CdCu (space group Pnma) was studied in SG4, where its volume of the conventional unit cell (8 atoms) equals 124.6 Å³ and its volume per atom equals 15.58 Å³.